| Compound | Space group | Method | Result |
|---|---|---|---|
| TiO2 | P3121 | GGA-PBE | cell volume V 181.4 Å³; number of formula units Z 3 |
| triclinic Ag₁₆Ga₈B₈Se₃₁S | P1 | HSE | cell volume V 1406 Å³; number of formula units Z 1 |
| monoclinic NiPtCd₂Al₈ | P2/m | GGA-PBEsol | cell volume V (12 atoms) 216.6 Å³ |
| trigonal SrGaSnH | P3m1 | GGA-PBE | cell volume V 90.14 Å³; number of atoms in the cell 4 |
| orthorhombic NaTiF₄ | Pbcn | r²SCAN+U | cell volume V (24 atoms) 316.8 Å³; volume per atom 13.20 Å³ |
| zinc blende HgSe | F4̄3m | GGA-PBEsol | cell volume V (8 atoms) 232.2 Å³ |
| monoclinic NbCoPt₆ | C2/m | r²SCAN | cell volume V (16 atoms) 241.9 Å³ |
| rhombohedral AlBNAs | R3m | GGA-PBEsol | cell volume V (hexagonal axes) 148.6 Å³; number of formula units Z 3; volume per atom 12.38 Å³ |
| cubic Li₂AgIn | Fm3̄m | r²SCAN | cell volume V 270.4 Å³; number of atoms in the cell 16; volume per atom 16.90 Å³ |
| orthorhombic TiPtSi | Pnma | BEEF-vdW | cell volume V 180.4 Å³; number of atoms in the cell 12; volume per atom 15.03 Å³ |
| monoclinic Cu₂Au₄O₃ | Pm | r²SCAN | cell volume V (18 atoms) 241.4 Å³; volume per atom 13.41 Å³ |
| zinc blende SiGe | - | GGA-PBEsol | cell volume V 170.0 Å³; number of formula units Z 4; volume per atom 21.25 Å³ |
| CdI2-type HfS₂ | - | PBE+D3(BJ) | cell volume V 64.93 Å³; number of formula units Z 1 |
| monoclinic CuIn₅Te₈ | C2 | r²SCAN+rVV10 | cell volume V (28 atoms) 950.6 Å³ |
| tetragonal NbW₂ | I4/mmm | PET-OMAD-S (machine-learned potential) | cell volume V 97.69 Å³; number of formula units Z 2; volume per atom 16.28 Å³ |
| GaAlAs2 | P3m1 | GGA-PBEsol | cell volume V 91.98 Å³; number of formula units Z 1 |
| NaCl-type GaN | - | PET-OMAD-S+D3(BJ) (machine-learned potential) | cell volume V 73.88 Å³; number of atoms in the cell 8 |
| monoclinic Na₂SiN₂ | C2/m | GGA-PBEsol | cell volume V (10 atoms) 153.8 Å³; volume per atom 15.38 Å³ |
| monoclinic BiSbSe₃ | Cc | WC | cell volume V 533.6 Å³; number of formula units Z 4 |
| orthorhombic Ba₃PdI₂ | Immm | r²SCAN+rVV10 | cell volume V (Z = 2) 490.3 Å³; volume per atom 40.86 Å³ |
| monoclinic FeInGaF₆ | C2 | r²SCAN+U | cell volume V 293.0 Å³; number of atoms in the cell 18 |
| tetragonal Al₂Co | I4/mmm | GGA-PBEsol | cell volume V 75.50 Å³; number of formula units Z 2 |
| tetragonal TaNbCo₆Al₄ | I4/mmm | optB88-vdW | cell volume V 296.5 Å³; number of formula units Z 2 |
| CuAu-type CuInS₂ | - | PBEsol+D3(BJ) | cell volume V (Z = 1) 80.88 Å³ |
| SrYCuSTe2 | Cmcm | GGA-PBEsol | cell volume V 607.9 Å³; number of formula units Z 4 |
| CaAl2Si2-type BaMg₂As₂ | P3̄m1 | r²SCAN+D4 | cell volume V (Z = 1) 133.5 Å³ |
| alpha-CdP₂ | - | HSE06+D3 | cell volume V 269.4 Å³; number of formula units Z 4 |
| Cs2PbSi | I41/a | r²SCAN | cell volume V 2755 Å³; number of formula units Z 16; volume per atom 43.04 Å³ |
| monoclinic Mg₂SnBr₆ | C2/m | PBE+D3(BJ) | cell volume V (Z = 2) 519.8 Å³ |
| tetragonal ScAl₄P₅ | I4̄ | r²SCAN | cell volume V 432.2 Å³; number of formula units Z 2 |
| orthorhombic Ba₆AgAu₂ | Pnnm | r²SCAN | cell volume V 899.8 Å³; number of formula units Z 2 |
| monoclinic SbP₃S₂Se₄ | Cm | HSE06+D3(BJ) | cell volume V 425.5 Å³; number of atoms in the cell 20 |